First-principles data

compound; symmetry; system; theory; remark; result
τ7-Fe₂Al₃Si₃ (0 1 1) surface; -; terminated by Si over Si and Fe₃Al₄Si; r2SCAN; -; outer atoms move out from slab middle (Si) -0.12 Å
FeCo₂Ni; #119; -; r2SCAN; -; formation energy -0.04 eV/atom
hafnium(IV) nitride; #227; -; r2SCAN; -; "mean phonon frequency (Hf) 151 cm-1; mean phonon frequency (N) 512 cm-1"
Au₅In; #10; -; PBEsol; -; "density of states within about 0.2 eV of the Fermi level 0.301 states/eV per atom; shear modulus (Hill average) 23.54 GPa; Young's modulus (Hill average) 67.15 GPa; Poisson's ratio (Hill average) 0.426; longitudinal speed of sound in a polycrystal 3.252 km/s; transverse speed of sound in a polycrystal 1.167 km/s"
Lu4B3C4; P-1; -; r2SCAN; -; resistivity times mean free path along worst axis 64.0 ×10⁻¹⁶ Ω m²
ordered YPt₂Ga₁.₅Al₀.₅; #115; -; r2SCAN; -; "colour CIELAB (L*) 79; colour CIELAB (a*) -1; colour CIELAB (b*) 17; colour CIELAB (C*) 17"
N-Si glass (42.9 at.% Si, balance N); -; F in an interstitial position, mean over sites, Fermi level at the valence band's top, against F2 molecules; HSE06; "this method failed its lab check in oxides; a learned potential made the glass"; formation energy (charge -1) -0.69 eV
Mg₃MnTe₄; #115; -; Boltzmann equation in r2SCAN; -; "share of the lattice thermal conductivity that is tunnelling between modes at 300 K by the Boltzmann equation in r2SCAN 0.62 %; mean width of the phonons, as a share of their frequency, at 300 K by the Boltzmann equation in r2SCAN 0.90 %"
Zr₃Se; #62; -; r2SCAN; -; "field gradient Vzz (Se) -4.59 ×10²¹ V/m²; field gradient's asymmetry (Se) 0.39"
silicon diselenide; #164; -; HSE06+D3(BJ); doubtful: it includes the strain energy of another functional's geometry; energy relative to the C2221 structure -84.98 meV/atom
YSc₂ZnO; #123; -; r2SCAN; -; "interband ε2 (0.5 eV) 5.9; interband ε2 (0.75 eV) 13; interband ε2 (1 eV) 17; interband ε2 (1.25 eV) 24; interband ε2 (1.5 eV) 21; interband ε2 (2 eV) 22"
K₆O₂Se (112̄0) surface; #162; 10.3 Å film; HSE06; -; computed band gap 1.62 eV